ordered Ba0.25Sr0.75O (Amm2, no. 38); r2SCAN (remark: doubtful: two programs disagree under PBEsol); cell volume 381.0 Å³; number of atoms in the cell 16
Mg4MnSe2Te3 (Imm2, no. 44); r2SCAN (remark: not the ground state); cell volume 605.5 Å³; number of atoms in the cell 20; volume per atom 30.27 Å³